Computed values

compound; space group; case; theory; remark; result
ordered Hg0.25Zn0.75S; Pmn21; -; DFT-r2SCAN; -; "Kurtz–Perry effective second-harmonic generation coefficient dKP 11.0 pm/V; maximum SHG coefficient d for parallel pump and harmonic polarizations 21.8 pm/V; Miller δ 0.087 pm/V"
Hf10In3Sb3; P-62m; -; DFT (LDA); -; density of electronic states g(E) within roughly 0.4 eV on either side of the Fermi level 0.665 states/eV per atom
Sr2Ir3Au; R-3m; -; PET-OMat-S (machine-learned potential); -; bulk elastic modulus 124 GPa
CsReBr6; C2/c; -; r2SCAN+rVV10; -; "ρλ product along the least favorable axis 314 ×10⁻¹⁶ Ω m²; transport spin polarization Pt 100 %"
Hg3CdF8; Pm-3m; -; DFT-r2SCAN; -; "E_hull 2 meV/atom; cohesive energy per atom 2.62 eV/atom; crystallographic density Dx 8.61 g/cm3; ΔEf with SOC -1.814 eV/atom"
YNi3Al2; P6/mmm; -; DFT-r2SCAN; -; "Vzz at the Al nucleus -2.62 ×10²¹ V/m²; EFG asymmetry parameter η at the Al site 0.83; magnitude of CQ(Al) 9.29 MHz; highest Al NQR frequency 2.53 MHz"
BeHg4Se5; I-4; +2% biaxial strain in the (001) plane, other dimensions held; vdW-DF2; -; "energy relative to the unstrained structure 5.563 meV/atom; mean in-plane normal stress in the tension-positive convention 1.432 GPa"
HfZr2N; Cmc21; -; DFT-r2SCAN; -; net magnetic moment μ 0.00 Bohr magnetons per atom
CoCd4Po5; I-4; -; DFT-r2SCAN; -; mean local plus induced spin moment per Co atom 2.91 μ_B
SrMgCl4; I41/a; -; r2SCAN+rVV10; -; net magnetic moment μ 0.00 Bohr magnetons per atom
Ca4GeS5; I4; -; PET-MAD-S 1.6 (machine-learned potential); -; "C44 25.24 GPa; Voigt-Reuss-Hill Poisson ratio ν_VRH 0.226; longitudinal acoustic velocity (polycrystalline average) 5.893 km/s; speed of sound (shear waves, polycrystal) 3.506 km/s; Debye temperature from elastic constants 406.6 K"
CuSnF6; P-1; (10-1) surface, outermost layer a half layer of F, subsurface 2 F, CuSn, 2 F and 2 F; DFT-r2SCAN; -; surface energy σ 0.34 J m-2
PdPt4Cu; P4/mmm; -; r2SCAN with spin–orbit coupling; -; "MAE/V -0.088 MJ/m³; magnetocrystalline anisotropy (MCA) -0.016 meV per magnetic atom; spin part of the magnetisation 0.11 T"
Ba2CdUO6; Fm-3m; -; DFT-r2SCAN; -; "⟨q_Bader⟩(Ba) 1.62 e; ⟨q_Bader⟩(Cd) 1.34 e; ⟨q_Bader⟩(U) 2.90 e; ⟨q_Bader⟩(O) -1.25 e"
CuAu-I ordered In0.5Ga0.5As; -; C–C complex (C(As)–C(As)), an ordered alloy; DFT-r2SCAN; the host may rearrange around C_As–C_As(0); metastable (0/+) defect level above the top of the valence band 0.20 eV
Pb2Bi2Te5; P-3m1; at 300 K; r2SCAN+rVV10; -; "intragranular κ_lat along the a axis (grain size 100 nm) 1.6 W/m·K; lattice thermal conductivity along the b axis within a single 100 nm grain 1.6 W/m·K; c-axis lattice thermal conductivity of a single 100 nm grain 0.55 W/m·K"